Computed values

crystal & space group & method & remark & result \\
\hline
orthorhombic Sr$_2$Ni$_3$Ge$_2$ & Pmma, orthorhombic & r2SCAN meta-GGA & - & volume of the conventional unit cell (Z = 2) 275.0 Å³ \\
trigonal InGaAlP$_3$ & P3m1, trigonal & PET-OMAD-S+D3(BJ) (machine-learned potential) & - & volume of the conventional unit cell (Z = 1) 128.1 Å³ \\
Li5VF8 & Cmmm & PBE+U & - & volume of the conventional unit cell 293.7 Å³; number of atoms in the cell 28; volume per atom 10.49 Å³ \\
antifluorite lithium telluride & - & PBE+D3 & - & volume of the conventional unit cell (Z = 4) 264.3 Å³ \\
Y4PtGa3 & Pmm2 & r2SCAN meta-GGA & - & volume of the conventional unit cell 187.4 Å³; number of formula units Z 1 \\
trigonal silver aluminium sulfide & P3m1, trigonal & PET-OMat-S (machine-learned potential) & - & volume of the conventional unit cell 74.82 Å³; number of atoms in the cell 4 \\
trigonal Ni$_2$Cu$_7$Sn$_3$ & P3m1, trigonal & MACE-MPA-0 (machine-learned potential) & - & volume of the conventional unit cell (12 atoms) 168.5 Å³; volume per atom 14.04 Å³ \\
trigonal Ge$_3$Si & P3m1, trigonal & DFT (PBE) & - & volume of the conventional unit cell 184.4 Å³; number of atoms in the cell 8 \\
monoclinic Na$_3$RhF$_6$ & P2$_1$/c, monoclinic & r2SCAN+rVV10 & - & volume of the conventional unit cell (20 atoms) 245.0 Å³ \\
tetragonal Ag$_2$ZnPbTe$_4$ & I-42m, tetragonal & DFT (PBEsol) & - & volume of the conventional unit cell (Z = 2) 511.3 Å³ \\
L12 VCo$_3$ & - & DFT (PBEsol) & - & volume of the conventional unit cell (4 atoms) 41.97 Å³ \\
B2 CoFe & - & DFT (PBE) & - & volume of the conventional unit cell (Z = 1) 23.15 Å³; volume per atom 11.58 Å³ \\
hexagonal Ti$_2$InC & P6$_3$/mmc, hexagonal & r2SCAN meta-GGA & - & volume of the conventional unit cell 120.1 Å³; number of formula units Z 2 \\
triclinic Be$_2$GeSiAsP$_3$ & P1, triclinic & r2SCAN meta-GGA & - & volume of the conventional unit cell (8 atoms) 140.9 Å³; volume per atom 17.61 Å³ \\
tetragonal Zn$_2$GaPN$_4$ & I-4, tetragonal & r2SCANh & - & volume of the conventional unit cell (Z = 2) 168.5 Å³; volume per atom 10.53 Å³ \\
hexagonal LaMgAg & P-62m, hexagonal & r2SCAN meta-GGA & - & volume of the conventional unit cell 237.0 Å³; number of formula units Z 3; volume per atom 26.33 Å³ \\
orthorhombic carbon dioxide & Pbcn, orthorhombic & HSE06+D3 & doubtful: two programs disagree under rVV10 & volume of the conventional unit cell 188.5 Å³; number of formula units Z 4 \\
MgCdBeSnS4 & I-4 & DFT (PBEsol) & - & volume of the conventional unit cell 356.2 Å³; number of formula units Z 2; volume per atom 22.26 Å³ \\
monoclinic SnSiO$_4$ & P2$_1$/c, monoclinic & DFT (PBE) & - & volume of the conventional unit cell 121.7 Å³; number of formula units Z 2 \\
BaGe2Se2S3 & C2 & r2SCANh & - & volume of the conventional unit cell 433.3 Å³; number of formula units Z 2 \\
tetragonal TaIrNiZn & I-4m2, tetragonal & r2SCAN meta-GGA & - & volume of the conventional unit cell (Z = 2) 110.9 Å³ \\
monoclinic Sc$_3$Ag$_3$Te$_2$Se$_4$ & C2/m, monoclinic & PET-MAD-S 1.6+D3(BJ) (machine-learned potential) & - & volume of the conventional unit cell (24 atoms) 550.0 Å³ \\
monoclinic La$_6$RuAu$_2$O & P2$_1$/c, monoclinic & r2SCAN meta-GGA & - & volume of the conventional unit cell (20 atoms) 556.2 Å³ \\
rock salt magnesium selenide & Fm-3m, cubic & DFT (PBEsol) & - & volume of the conventional unit cell 161.7 Å³; number of formula units Z 4; volume per atom 20.21 Å³ \\
trigonal SrCd$_2$F$_6$ & P-31m, trigonal & vdW-DF-cx & - & volume of the conventional unit cell (Z = 1) 145.7 Å³ \\
orthorhombic TaMo$_2$ & Fmmm, orthorhombic & DFT (PBE) & - & volume of the conventional unit cell 198.2 Å³; number of atoms in the cell 12; volume per atom 16.52 Å³ \\
orthorhombic WHfTaC$_3$ & Imm2, orthorhombic & HSEsol & - & volume of the conventional unit cell (12 atoms) 131.2 Å³ \\
cubic arsenic dioxide & Im-3m, cubic & r2SCAN+D3(BJ) & - & volume of the conventional unit cell 398.3 Å³; number of formula units Z 12 \\
orthorhombic SnSi$_3$ & Fmm2, orthorhombic & PET-OMAD-S (machine-learned potential) & - & volume of the conventional unit cell 391.9 Å³; number of formula units Z 4; volume per atom 24.49 Å³ \\
tetragonal Zn$_2$PbSe$_4$ & I-42m, tetragonal & DFT (PBEsol) & - & volume of the conventional unit cell 352.4 Å³; number of atoms in the cell 14 \\
orthorhombic lithium thioantimonate & Pmn2$_1$, orthorhombic & r2SCANh & - & volume of the conventional unit cell (16 atoms) 349.6 Å³ \\
tetragonal Mg$_3$SnTe$_4$ & P4/mmm, tetragonal & DFT (PBEsol) & - & volume of the conventional unit cell (8 atoms) 218.2 Å³ \\